Simulation summary

We ran HSE06+BSE on ordered NaBa$_{0.5}$Sr$_{0.5}$BO$_3$ [Cm] (+2% equibiaxial strain in (100), other strain components zero) and found that its binding energy of the lowest zero-momentum exciton is 0.782 eV and its refractive index at 589 nm including excitonic effects is 1.800.